DFT results

At the vdW-DF-cx level, Ruddlesden–Popper SnCs<sub>2</sub>I<sub>2</sub>Cl<sub>2</sub> shows a cell volume V of 582.1 Å³ and a number of atoms in the cell of 14.

At the r2SCAN level, tetragonal ScOBr (P4/nmm, tetragonal) shows a unit cell volume (Z = 2) of 112.5 Å³.

According to PET-OMat-S (machine-learned potential), cubic ZnWTi<sub>2</sub> (Fm-3m, cubic) has a cell volume of 252.9 Å³ and a number of formula units Z of 4.

At the r2SCAN level, monoclinic W<sub>10</sub>Ge<sub>10</sub>Si<sub>9</sub> (C2/m, monoclinic) shows a unit cell volume of 873.5 Å³ and a number of formula units Z of 2.

At the r²SCAN+rVV10 level, cubic Al<sub>2</sub>In<sub>3</sub>Cu<sub>3</sub>As<sub>2</sub>Se<sub>6</sub> (I-43m, cubic) shows a unit-cell volume of 1519 Å³ and a number of formula units Z of 4.

According to r2SCAN, monoclinic Zr<sub>2</sub>Sc<sub>3</sub> (C2/m, monoclinic) has a volume of the conventional unit cell of 484.0 Å³, a number of formula units Z of 4 and a volume per atom of 24.20 Å³.

At the PBEsol level, orthorhombic In<sub>3</sub>GaP<sub>3</sub>Bi (Pmm2, orthorhombic) shows a cell volume V (Z = 1) of 211.8 Å³.

At the PBEsol level, hexagonal CdCsBr<sub>3</sub> (P6<sub>3</sub>/mmc, hexagonal) shows a unit-cell volume (Z = 2) of 336.8 Å³ and a volume per atom of 33.68 Å³.

At the rVV10 level, vacancy-ordered double perovskite ZrCs<sub>2</sub>Br<sub>6</sub> shows a unit cell volume (Z = 4) of 1258 Å³.

At the r2SCAN level, monoclinic AuLa<sub>2</sub> (C2/m, monoclinic) shows a volume of the unit cell of 367.2 Å³ and a number of atoms in the cell of 12.

According to r2SCAN, orthorhombic CuPdTi<sub>2</sub> (Pmmm, orthorhombic) has a unit cell volume (Z = 1) of 59.16 Å³.

According to r2SCAN, monoclinic ordered Hf<sub>0.5</sub>Zr<sub>0.5</sub>V<sub>5</sub> (C2/m, monoclinic) has a unit cell volume of 355.1 Å³ and a number of atoms in the cell of 24.

According to r2SCAN, orthorhombic BaSiTeSe<sub>2</sub> (Pnma, orthorhombic) has a volume of the unit cell (Z = 4) of 600.0 Å³.

According to r2SCAN, orthorhombic SnMgN<sub>2</sub> (Pna2<sub>1</sub>, orthorhombic) has a unit-cell volume (Z = 4) of 222.7 Å³.

At the LDA level, cubic InCuAgY (F-43m, cubic) shows a conventional cell volume (16 atoms) of 292.3 Å³.

According to AM05, MnSiO<sub>3</sub> clinopyroxene has a conventional cell volume (Z = 8) of 473.2 Å³.